Simulation summary

[HSE06] monoclinic Hf₃V₄N₇ (No. 12): formation energy = -1.39 eV/atom
[PET-OMat-S (machine-learned potential)] hexagonal NiAuPd₃Ga (No. 187): formation energy = -0.19 eV/atom
[rSCAN] Ti3Si (Pm-3m) (remark: doubtful: it includes the strain energy of another functional's geometry): formation energy = -0.45 eV/atom
[revTPSS] vacancy-ordered layered perovskite caesium bismuth bromide: formation energy = -1.32 eV/atom
[r²SCAN] Ba3Cd9In2 (Immm): formation energy = -0.33 eV/atom
[HSE06] hexagonal Mg₃RuPd₂Ge₃ (No. 189) (remark: doubtful: it includes the strain energy of another functional's geometry): formation energy = -0.55 eV/atom
[r²SCAN] orthorhombic Ag₄ZnGa₃ (No. 71): formation energy = 0.06 eV/atom
[PET-OMAD-S (machine-learned potential)] tetragonal MgHgSi₂P₄ (No. 82): formation energy = -0.26 eV/atom
[r²SCAN] monoclinic K₅NaO₃ (No. 12): formation energy = -1.11 eV/atom
[r²SCAN] Sb3O3(BO3) (P-1): formation energy = -1.65 eV/atom
[HSE06] Li2SnF6 (P-31m): formation energy = -2.86 eV/atom
[r2SCAN+rVV10] hexagonal Sr₄Ca₃Al₅ (No. 194): formation energy = -0.07 eV/atom
[r²SCAN] orthorhombic Y₂Co₃Si₅ (No. 72): formation energy = -0.71 eV/atom
[r²SCAN] G-praseodymium pyrosilicate: formation energy = -3.42 eV/atom
[r²SCAN] monoclinic BaBe(PO₄)F (No. 9): formation energy = -3.18 eV/atom
[r²SCAN] InCrF6 (R-3): formation energy = -2.97 eV/atom